AM05 run on NiPt4Co (P4/mmm) finished: electronic density of states near the Fermi level (within about 0.2 eV) = 1.311 states/eV per atom, near-E_F spin polarization = -43.01 %, largest local spin magnetic moment μ_spin = 1.935 μB
r2SCAN shifted to the HSE06 gap run on Ba2NbMoN5 (Cmc21) finished: calculated absorption onset energy minus bandgap = 0.26 eV, optical absorption edge at 10 μm⁻¹ (direct transitions only) = 3.29 eV, α_dir(589 nm) = 0.00 per μm, photovoltaic efficiency limit of a 0.5 μm film from direct optical transitions = 7.4 %